Ba2FeO3Br [P4/nmm] by r2SCAN+U+rVV10 -> mean Bader charge on barium atoms 1.53 e, mean Bader charge on iron atoms 1.77 e, mean Bader charge on oxygen atoms -1.36 e, mean Bader charge on bromine atoms -0.76 e
MgSO₃ (magnesium sulphite) [R3̄, No. 148] by DFT (r2SCAN) -> largest eigenvalue of κ_lat (r2SCAN, phonon BTE, T = 300 K) 5.16 W m⁻¹ K⁻¹
BaNd₂Ti₃O₁₀ [Cmcm, No. 63] by DFT (r2SCAN) (remark: 4f levels left out) -> pressure coefficient of the band gap dE_g/dP 1.4 meV/GPa, calculated slope of E_g versus the natural logarithm of volume -0.20 eV, calculated direct band gap deformation potential ∂E_g,dir/∂ln V -0.14 eV, bulk modulus 138 GPa
Sn₃O₄ (tritin tetraoxide) [P4₂/mbc, No. 135], vacancy on the Sn sublattice (V_Sn), site 8h at 0.15 0.17 0, in the growth that favours it most by r2SCAN with HSE06 band edges (remark: further charges may be stable) -> formation energy with the Fermi level at midgap 2.24 eV